DFT (LDA) gives a substitutional Bi impurity at the Sn site in hexagonal Ni<sub>3</sub>Sn (site fraction 1/6) (remark: doubtful: the average over energy may be far from the value at the Fermi level itself, and can even change the other way) a density of electronic states g(E) within roughly 0.4 eV on either side of the Fermi level of 0.860 states/eV per atom.